Simulation summary

Q: What does r2SCAN give for ZrAgZn (space group I4mm)?
A: The volume of the conventional unit cell (6 atoms) is 107.5 Å³.

Q: What does rVV10 give for 6R-PbI2 (space group R-3m)?
A: The cell volume (hexagonal axes, Z = 3) is 387.2 Å³.

Task: estimate the r2SCAN result for Cu2Si2O5 (space group Cmcm).
Answer: conventional cell volume (36 atoms) 566.3 Å³ and volume per atom 15.73 Å³

Q: What does PBEsol give for MgHg4Se2Te3 (space group No. 119)?
A: The volume of the unit cell is 641.5 Å³ and the number of formula units Z is 2.

Task: estimate the r2SCAN result for YFe2Si3 (space group No. 63).
Answer: unit cell volume (Z = 4) 347.3 Å³

Q: What does PET-MAD-S 1.6 (machine-learned potential) give for TaSiP (space group No. 129)?
A: The cell volume V is 90.15 Å³ and the number of atoms in the cell is 6.

Q: What does r²SCAN+U give for LiFe2F5 (space group No. 63)?
A: The unit cell volume (32 atoms) is 409.9 Å³ and the volume per atom is 12.81 Å³.

Q: What does rMS-RPBEl give for Mg2Zn2S3Se (space group No. 123)?
A: The unit cell volume is 144.8 Å³, the number of atoms in the cell is 8 and the volume per atom is 18.10 Å³.